## Be4Se3S in P-43m
PET-OMAD-S (machine-learned potential) results
unit cell volume: 129.4 Å³
number of formula units Z: 1

## MgGa5 in C2/m
r2SCAN results
unit cell volume: 217.9 Å³
number of atoms in the cell: 12

## MoO4W in P-6m2
optB88-vdW results
unit cell volume: 68.78 Å³
number of formula units Z: 1

## Ga2STe3Tl2 in P3m1
LDA results
unit cell volume: 240.2 Å³
number of atoms in the cell: 8